According to G0W0's levels and their symmetry (from r2SCAN, with HSE06's spin-orbit coupling), GaGe3Sb in Imma, no. 74 (start: r²SCAN) has an energy margin of the class assignment at the G0W0 level of 0.39 eV and a signed inversion gap at the G0W0 level (negative when bands are inverted) of -0.39 eV.